First-principles data

r²SCAN predicts that a chemically disordered alloy of Pd0.5Fe1.5MnAl (#107) has a ΔE_f of -0.20 eV/atom. AM05 predicts that PdAu5 (#65) (at the lattice parameters of NiAu5) has a calculated band gap of 0.00 eV. r²SCAN gives Cu3VTe3S (#160) (at T = 300 K) an a-axis lattice thermal conductivity of 6.5 W m-1 K-1, a b-direction phonon thermal conductivity k_ph of 6.5 W m-1 K-1 and a κ_L along c of 6.7 W m-1 K-1. r²SCAN gives Ca8NiPd2 (#8) an unscreened plasma frequency of 2.50 eV, an RMS Fermi velocity of 4.02 ×10⁵ m/s, an electrical resistivity times electron MFP of 33.4 ×10⁻¹⁶ Ω m², a smallest principal plasma frequency of 2.26 eV, a largest principal plasma frequency of 2.67 eV and a resistivity scaling figure of merit ρλ for the best axis of 28.2 ×10⁻¹⁶ Ω m².